Computed values

When Ag3PdIn2S6O24 (P-1, no. 2) is calculated with r2SCANh, the unit cell volume is 476.3 Å³ and the number of atoms in the cell is 36.

We ran MACE-MPA-0 (machine-learned potential) on AgCuNiSn (Ama2) and found that its unit cell volume (Z = 4) is 248.0 Å³.

We ran r²SCAN on CeCrN2 (P21/c) and found that its unit cell volume is 197.4 Å³ and its number of atoms in the cell is 16.

We ran SevenNet-0 (machine-learned potential) on InGaNAs (I212121) and found that its unit cell volume (16 atoms) is 313.0 Å³.

When CuGe2As3 (Cm, no. 8) is calculated with r²SCAN, the unit cell volume is 264.0 Å³ and the number of atoms in the cell is 12.

We ran PBE on BaCaNb2O6 (P4/mmm) and found that its unit cell volume (10 atoms) is 134.9 Å³ and its volume per atom is 13.49 Å³.

We ran SevenNet-0 (machine-learned potential) on shcherbinaite (vanadium pentoxide) (remark: doubtful: it relaxed to a cell whose proportions differ from the given one's by over 8%) and found that its unit cell volume (Z = 2) is 202.3 Å³.

When Ag2Sc2Ba2S4TeSe (Amm2, no. 38) is calculated with r²SCAN, the unit cell volume (24 atoms) is 607.8 Å³.

When indium gallium aluminum arsenide (InGa3AlAs5) (R3m, no. 160) is calculated with B3LYP, the unit cell volume (hexagonal axes, 30 atoms) is 750.9 Å³.

When zirconium lead oxide (ZrPbO4) (I4_1/amd, no. 141) is calculated with PBE, the unit cell volume is 345.6 Å³ and the number of formula units Z is 4.

When NaSi2N3 (Cmc21) is calculated with HSE06, the unit cell volume (Z = 4) is 252.5 Å³.

When monoclinic Cu2SiS3 is calculated with r²SCAN, the unit cell volume (24 atoms) is 417.7 Å³.

When MgSm2CF4 (R-3m, no. 166) is calculated with r²SCAN, the unit cell volume (hexagonal axes, Z = 3) is 330.5 Å³ and the volume per atom is 13.77 Å³.

We ran HSE06 on AlIn3N3Sb (P3m1, no. 156) and found that its unit cell volume is 145.0 Å³ and its number of atoms in the cell is 8.

We ran r2SCAN+U on Zr8Mo4O15(O2)(PO4)8 (P1) and found that its unit cell volume is 1130 Å³ and its number of formula units Z is 1.

We ran r²SCAN on GdCaSeS (P4mm, no. 99) (remark: not the ground state) and found that its unit cell volume (8 atoms) is 189.8 Å³ and its volume per atom is 23.73 Å³.

We ran r2SCAN+rVV10 on ordered ZnTe0.8S0.2 (I-4m2, no. 119) and found that its unit cell volume is 523.8 Å³, its number of atoms in the cell is 20 and its volume per atom is 26.19 Å³.

When SiSe3 (Pc, no. 7) is calculated with r2SCAN+rVV10, the unit cell volume (32 atoms) is 894.7 Å³.

When Bi2Se2Te (Pm, no. 6) is calculated with GFN1-xTB (tight binding), the unit cell volume (10 atoms) is 273.9 Å³ and the volume per atom is 27.39 Å³.

We ran r²SCAN on Li3CaReN3 (R-3) and found that its unit cell volume (hexagonal axes) is 555.4 Å³ and its number of atoms in the cell is 48.

We ran r²SCAN on Pd5Cu10Sn3 (I4mm) and found that its unit cell volume is 515.9 Å³ and its number of atoms in the cell is 36.

When NiRhIr2 intermetallic (P4mm, no. 99) is calculated with r²SCAN, the unit cell volume is 52.92 Å³ and the number of atoms in the cell is 4.

We ran r2SCANh on cesium gold iodide (Cs2AuI) (Fm-3m, no. 225) and found that its unit cell volume (16 atoms) is 715.7 Å³ and its volume per atom is 44.73 Å³.

We ran PBEsol on half-Heusler RuHfSb and found that its unit cell volume is 243.8 Å³ and its number of atoms in the cell is 12.

When rock-salt yttrium antimonide (Fm-3m, no. 225) is calculated with r²SCAN, the unit cell volume is 238.6 Å³, the number of formula units Z is 4 and the volume per atom is 29.82 Å³.

We ran PBEsol on Au4Ca4AsP3 (Fmm2, no. 42) and found that its unit cell volume is 1005 Å³, its number of formula units Z is 4 and its volume per atom is 20.93 Å³.

When bcc potassium is calculated with PBE, the unit cell volume (2 atoms) is 141.8 Å³.

We ran r²SCAN on ZrMnYCaO6 (Cc, no. 9) and found that its unit cell volume (80 atoms) is 984.0 Å³.

When ordered Cd0.4Zn0.6S (R3m, no. 160) is calculated with r2SCAN+rVV10, the unit cell volume (hexagonal axes, 30 atoms) is 645.0 Å³ and the volume per atom is 21.50 Å³.

We ran r²SCAN on orthorhombic LaYO3 (Pnma) and found that its unit cell volume (20 atoms) is 305.6 Å³ and its volume per atom is 15.28 Å³.

We ran HSE06 on Be2CdSe2S (Cc, no. 9) and found that its unit cell volume is 461.9 Å³ and its number of formula units Z is 4.

When Pt2Pd3 intermetallic (I4/mmm, no. 139) is calculated with AM05, the unit cell volume (10 atoms) is 145.4 Å³ and the volume per atom is 14.54 Å³.